First-principles data

At the r2SCAN meta-GGA level, AgZnGaTe3 (space group Cm) shows a conventional cell volume of 360.2 Å³ and a number of formula units Z of 2.

According to DFT (PBEsol), MnO₆Sr₂Ti (space group P4/mmm) has a conventional cell volume (Z = 1) of 112.9 Å³.

According to r²SCANh, Ag₁₅Ge₂N₃₂P₁₅ (space group P1) has a conventional cell volume (Z = 1) of 711.7 Å³.

At the r2SCAN meta-GGA level, H₆Sc₂W (space group Fm3̄m) shows a conventional cell volume (Z = 4) of 313.9 Å³.

At the DFT (PBE) level, FeNi₆V₆ (space group R3̄m) shows a conventional cell volume (hexagonal axes, 39 atoms) of 465.7 Å³.

According to DFT (PBEsol), Cu₂HfP₂ (space group P3̄m1) has a conventional cell volume (Z = 1) of 74.21 Å³.

According to DFT (PBE), GeSi (space group Imm2) has a conventional cell volume of 263.2 Å³, a number of formula units Z of 6 and a volume per atom of 21.94 Å³.

According to EAM (force field), Ti3TaCo8 (space group R3m) has a conventional cell volume (hexagonal axes, Z = 3) of 470.3 Å³ and a volume per atom of 13.06 Å³.

At the r2SCAN meta-GGA level, GaO(OH) (space group R3m) shows a conventional cell volume (hexagonal axes, Z = 3) of 105.6 Å³.

At the PET-MAD-S 1.6 (machine-learned potential) level, AgBC₄N₂P₂ (space group Cmm2) shows a conventional cell volume of 450.1 Å³ and a number of atoms in the cell of 20.

According to HSE06 hybrid DFT, AsGa₃InNP₂ (space group Pmm2) has a conventional cell volume (Z = 1) of 156.3 Å³.

At the DFT (PBEsol) level, beta-quartz GeO₂ shows a conventional cell volume of 150.5 Å³ and a number of atoms in the cell of 9.